Computed values

[DFT-r2SCAN] PuRbS4 in P4/nbm: electron mass (in the ab plane) = 2.9 m_e
[DFT-r2SCAN] Ga4MnPt3Y2 in P-4m2: sizes of spin moments (with spin-orbit coupling, Mn) = 3.76 μB
[DFT-HSE06] MgN2Zr in I4_1/amd, Mg vacancy defect: transition level above valence band (+4/-2) = 0.49 eV, transition level below conduction band (+4/-2) = 1.11 eV
[DFT-r2SCAN] Ba3SrRu2O9 in P-3m1: Neel temperature = 182 K, mean field temperature = 357 K, Curie Weiss temperature = -520 K, magnon bandwidth = 60 meV, fastest magnon speed = 28 km/s, slowest magnon speed = 21 km/s
[r²SCAN+U] Mg14CoVO16 in Pmmm: highest phonon frequency = 695 cm-1, highest longitudinal phonon frequency at gamma = 691 cm-1, mean phonon frequency = 390 cm-1, Debye temperature of the mean phonon frequency = 747 K, widest phonon gap = 0 cm-1, zero point energy = 72.4 meV/atom
[r²SCAN+U] orthorhombic CaO3V in Pnma: mean phonon frequency (Ca) = 200 cm-1, mean phonon frequency (V) = 305 cm-1, mean phonon frequency (O) = 412 cm-1
[r²SCAN+rVV10] CdCl6K4 in R-3c: rms displacement at 298 K (K, c) = 0.151 Å, rms displacement at 298 K (K, perpendicular to c) = 0.163 Å, rms displacement at 298 K (Cd, c) = 0.117 Å, rms displacement at 298 K (Cd, perpendicular to c) = 0.124 Å, rms displacement at 298 K (Cl, c) = 0.141 Å, rms displacement at 298 K (Cl, perpendicular to c) = 0.148 Å
[DFT-PBEsol] NiPt2Sc4 in I4/mmm: formation energy = -0.82 eV/atom
[r²SCAN+rVV10] NpPb2Rb3Te6 in C2/m: field gradient Vzz (Pb) = -2.35 ×10²¹ V/m², field gradient's asymmetry (Pb) = 0.32
[r²SCAN with HSE06 band edges] valentinite (O3Sb2), F incorporated on the O sublattice, 4c site at fractional coordinates (0.25, 0.25, 0.52), growth optimized for forming this defect: formation energy with Fermi level at valence band top (charge +1) = -1.71 eV, formation energy with Fermi level at valence band top (charge -1) = 3.38 eV
[optB88-vdW] zincblende BP, [001] axis strained uniaxially by -0.8%: lowest optical phonon at the zone centre (negative if imaginary) = 809.4 cm⁻¹
[r²SCAN+U shifted to the HSE06 gap] Br6InRbU in P-31c: refractive index at 589 nm (across c) = 1.90, refractive index at 589 nm (along c) = 1.80
[EAM (force field)] CoFeNi5 in Imm2: shear modulus (Hill average) = 73.04 GPa, Young's modulus (Hill average) = 191.6 GPa, Poisson's ratio (Hill average) = 0.312, longitudinal speed of sound in a polycrystal = 5.513 km/s, transverse speed of sound in a polycrystal = 2.883 km/s, elastic Debye temperature = 431.5 K
[DFT-r2SCAN] Cs2H2O14P4Si in P-1: gap slope with pressure = 148 meV/GPa, calculated gap slope with log volume = -3.16 eV, calculated least direct gap slope with log volume = -3.23 eV, hydrostatic bulk modulus = 21.4 GPa
[DFT-r2SCAN] FeCo4Pt3 in Immm: states at the Fermi level = 0.64 per eV per atom
[DFT-HSE06] AsP3 in Pm: calculated least direct gap = 0.78 eV, calculated band gap with spin-orbit coupling = 0.55 eV
[DFT-HSE06] LaNa3Pu2Te6 in C2/m: calculated band gap = 1.44 eV
[DFT-r2SCAN] Ba2HfOS3 in Immm: elastic constant (C11) = 181 GPa, elastic constant (C12) = 45.0 GPa, elastic constant (C13) = 36.1 GPa, elastic constant (C22) = 156 GPa, elastic constant (C23) = 25.4 GPa, elastic constant (C33) = 128 GPa
[rev-vdW-DF2] Nb11Ta, (001) film, thickness ≈ 15 Å, W substituted for the outermost Nb: density of states within about 0.2 eV of the Fermi level = 1.453 states/eV per atom
[r²SCAN with HSE06 band edges] ZrNi2Ga on diamond(110) (remark: this method failed its lab check): electron barrier = 4.11 eV, hole barrier = 1.19 eV
[DFT-r2SCAN] Ag2AlBO4 in I-4: density = 6.07 g/cm³, energy above competing phases = 71 meV/atom, cohesive energy = 5.22 eV/atom
[DFT-r2SCAN] AcH2 in Fm-3m: elastic constant (C11) = 82.0 GPa, elastic constant (C12) = 43.8 GPa, elastic constant (C44) = 47.4 GPa
[r²SCAN+rVV10] Fm-3m Pt(111) on Fddd InOF(011): shortest distance across = 2.11 Å, interface dipole = 0.333 eV
[r²SCAN and r²SCAN+rVV10] BiCs3O3 in P2_13 (remark: signs depend on the cell's orientation): Pockels coefficient (r41) = -0.23 pm/V
[r²SCAN with HSE06 band edges] BaO7Si2Zn2 in Cmcm, F incorporated on the O sublattice, lattice site 16h, frac. coords 0.13 0.31 0.54, in the growth limit where the defect forms most readily: formation energy with Fermi level at valence band top (charge +1) = -2.31 eV, formation energy with Fermi level at valence band top (charge -1) = 6.49 eV
[r²SCAN+U+rVV10] AgCl9K3Mn2 in P-3m1: volume = 25.0 Å³/atom
[HSE06 with r²SCAN's spin-orbit shift] HfS2/WSe2 van der Waals heterostructure: calculated lower sheet's gap = 1.720 eV, calculated upper sheet's gap = 2.007 eV
[DFT-r2SCAN] AlPd2SbZr2 in I-42d: quadrupole coupling size (Al) = 0.628 MHz, highest NQR line (Al) = 0.189 MHz, field gradient Vzz (Sb) = 1.60 ×10²¹ V/m², field gradient's asymmetry (Sb) = 0.00, quadrupole coupling size (Sb) = 21.0 MHz, highest NQR line (Sb) = 6.30 MHz
[r²SCAN with spin–orbit coupling] K2NiF4-type Ba2S4Zr (remark: The undoped crystal's own electrons and holes change the coefficient by 10 μV/K or more up to 10¹⁹ per cm³ at 900 K, and the second set's often at heavier doping and lower temperature too. Those values, of which some even have their sign reversed, hang on the gap, and on giving electrons and holes the same relaxation time. r2SCAN usually makes a gap too narrow. HSE06 gives these bands a gap of 1.35 eV): undoped conductivity over relaxation time (600 K) = 0.0023 ×10¹⁸ per Ω m s, undoped conductivity over relaxation time (900 K) = 0.075 ×10¹⁸ per Ω m s
[r²SCAN+U] orthorhombic FeLaO3, at a temperature of 300 K: median free path (heat carriers) = 62 nm, median speed (heat carriers) = 3.0 km/s, median lifetime (heat carriers) = 16 ps
[DFT-r2SCAN] Lu11O24Y5 in P1: energy above hull = 3 meV/atom, cohesive energy = 7.27 eV/atom, density = 8.04 g/cm³
[DFT-r2SCAN] NPTi3 in Cmcm: interband ε2 (0.5 eV) = 59, interband ε2 (0.75 eV) = 50, interband ε2 (1 eV) = 42, interband ε2 (1.25 eV) = 33, interband ε2 (1.5 eV) = 30, interband ε2 (2 eV) = 22